Calculated properties

crystal; space group; functional; result
hexagonal Sc₃CoAl₃Si₂; P6̄2m; r2SCAN; formation energy from the elements -0.74 eV/atom
tetragonal Sc₅Sb₄S; I4/mmm; r2SCAN; "volume-normalized absorption cross section of a small nanosphere in water (400–700 nm) 14 μm²/μm³; volume-normalized absorption cross section of a small nanosphere in water (700–1350 nm) 6.3 μm²/μm³"
tetragonal Fr₂AgYBr₂Cl₄; I4/mmm; PET-MAD-S 1.6 (machine-learned potential); bulk elastic modulus 25 GPa
BaZn2; Imma; r2SCAN; bulk elastic modulus 31 GPa